Simulation summary

compound & symmetry & theory & mean atomic volume [Å^3/atom] \\
\hline
magnesium nickel oxide MgNi$_4$O$_8$ & R$\bar{3}$m & r2SCAN+U & 10 \\
Li$_2$V$_2$O$_3$(PO$_4$)$_2$ & P2$_1$2$_1$2 & r²SCAN & 13 \\